Simulation summary

Q: What does r²SCAN give for monoclinic Sc₆C₂O in C2/m?
A: The G is 57.6 GPa, the Young's modulus E is 144 GPa, the Poisson's ratio ν is 0.25, the D_calc is 3.41 g/cm³, the bulk modulus (K) is 93.6 GPa and the Ranganathan–Ostoja-Starzewski anisotropy index is 1.4.

Q: What does PET-MAD-S 1.6 (machine-learned potential) give for Zn2Hg2SSe3 in P3m1?
A: The incompressibility is 55 GPa.